DFT results

CsNaHgS2 (I-4m2) by TPSS => unit cell volume 290.6 Å³, number of atoms in the cell 10